First-principles data

Na6BiSb (space group R-3m) by DFT (PBE) => unit cell volume (hexagonal axes, Z = 3) 662.6 Å³
Na₂Sr₂PbO₅ (space group C2) by r2SCAN meta-GGA => unit cell volume (Z = 2) 301.4 Å³
L12 TiCo₃ by MEAM (force field) => unit cell volume (4 atoms) 46.85 Å³, volume per atom 11.71 Å³
ThCuSb (space group P-6m2) by r2SCAN meta-GGA => unit cell volume 70.17 Å³, number of atoms in the cell 3
PbZnCdSn₂S₅ (space group I4mm) by DFT (PBE) => unit cell volume (Z = 2) 468.7 Å³, volume per atom 23.44 Å³
NaTc₃As₂ (space group C2/m) by r2SCAN meta-GGA => unit cell volume 433.7 Å³, number of formula units Z 4
L10 NiCu by PET-OMAD-S (machine-learned potential) => unit cell volume (Z = 1) 21.52 Å³
ZrN2O5 (space group P2) by r2SCAN+rVV10 => unit cell volume (Z = 4) 528.6 Å³
Co3Ga (space group I4/mmm) by r2SCAN meta-GGA => unit cell volume (Z = 2) 92.64 Å³
Ce6Mg23Sb (space group Fm-3m) by r2SCAN meta-GGA => unit cell volume (Z = 4) 3130 Å³
BaSiP₂ (space group I-42d) by r2SCAN meta-GGA => unit cell volume (16 atoms) 395.4 Å³
Au2Ag4Cl5Br (space group P3m1) by PET-OMAD-S (machine-learned potential) (remark: doubtful: it relaxed to a cell whose proportions differ from the given one's by over 8%) => unit cell volume (12 atoms) 297.2 Å³
RhCu₃ (space group Cmme) by PET-OMat-S (machine-learned potential) => unit cell volume (Z = 4) 203.2 Å³
C₈H₁₂O₆P₂ (space group P2₁/c) by r2SCAN+rVV10 => unit cell volume 519.1 Å³, number of atoms in the cell 56
ScTiNO₂ (space group I2₁2₁2₁) by HISS => unit cell volume (Z = 4) 211.1 Å³
SrPb2Se3 (space group Immm) by PET-MAD-S 1.6 (machine-learned potential) => unit cell volume (Z = 2) 359.5 Å³
Na₂US₃ (space group C2/m) by MACE-MPA-0 (machine-learned potential) => unit cell volume (Z = 4) 560.1 Å³
C14H8Se2 (space group Pbca) by r2SCAN+D3(BJ) => unit cell volume (Z = 4) 1085 Å³, volume per atom 11.30 Å³
Zn₄Te₃Se (space group P-43m) by DFT (PBEsol) => unit cell volume (8 atoms) 212.1 Å³
Mg6CoO8 (space group Fm-3m) by r2SCAN meta-GGA => unit cell volume (60 atoms) 579.0 Å³
Nb₂Mn (space group I4/mcm) by DFT (PBEsol) => unit cell volume (Z = 4) 186.4 Å³
Ca₃Ir₄Ge₄ (space group I-43m) by r2SCAN meta-GGA => unit cell volume 436.0 Å³, number of atoms in the cell 22
Gd3Zn11 (space group Immm) by r2SCAN meta-GGA => unit cell volume 495.9 Å³, number of atoms in the cell 28
Ag₂CdSiSe₃Te (space group Cm) by r2SCAN meta-GGA => unit cell volume 432.7 Å³, number of formula units Z 2